Simulation summary

| compound | symmetry | theory | remark | magnetic moment per formula unit [μB] |
|---|---|---|---|---|
| TaVW2 | F-43m | r2SCAN | - | 0.00 |
| Ba$_3$Hf$_3$O$_{12}$B$_2$ | P$\bar{6}$2m, No. 189 | PBE | - | 0.00 |
| Ti3C2 | P-3m1 | r2SCAN | - | 0.00 |
| AlGaRh$_4$Ni$_2$ | P4/mmm, No. 123 | r2SCAN | - | 4.11 |
| YSb$_3$F$_{12}$ | Cm, No. 8 | r²SCAN+D3 | - | 0.00 |
| Lu$_2$O$_2$Se | P$\bar{3}$m1, No. 164 | r2SCAN | - | 0.00 |
| Fe$_4$ZrSrGe$_4$ | C2/m, No. 12 | PBEsol | another spin order may be lower | 7.02 |
| Ag6RuCl12 | R-3 | r²SCAN+rVV10 | - | 1.98 |
| Sn$_2$MgO$_3$ | Pnma, No. 62 | HSE06 | - | 0.00 |
| Mg2PtBe | P63/mmc | r2SCAN | - | 0.00 |
| CoCeSb$_2$ | P4/nmm, No. 129 | PBEsol | - | 0.81 |
| GaMn$_3$ | P$\bar{6}$m2, No. 187 | r2SCAN | doubtful; another spin order may be lower | 2.34 |
| Al$_2$CoSe$_4$ | R$\bar{3}$m, No. 166 | r²SCAN+rVV10 | - | 0.00 |
| SnMn | P6/mmm, No. 191 | r2SCAN | - | 0.00 |
| SrSn2O3 | Pnma | HSE06+D3 | - | 0.00 |
| Co$_4$BiO$_8$ | C2/m, No. 12 | r²SCAN+U | - | 1.00 |
| GaCr$_2$N MAX phase | - | r2SCAN | - | 0.00 |
| hexagonal Y$_2$O$_2$S | P$\bar{3}$m1, No. 164 | r²SCAN0 | - | 0.00 |
| InSe | R$\bar{3}$m, No. 166 | r²SCAN+rVV10 | - | 0.00 |
| ZnPt$_2$Ca$_2$ | Immm, No. 71 | r²SCAN+rVV10 | - | 0.00 |
| W$_2$Li$_2$O$_7$ | Imm2, No. 44 | PBE | - | 0.00 |
| CrSe | P63/mmc | PBE | not the ground state | 3.28 |
| IrFe$_4$ | I4/m, No. 87 | r2SCAN | - | 11.69 |
| NbLiK$_2$O$_4$ | Pc, No. 7 | r2SCAN | - | 0.00 |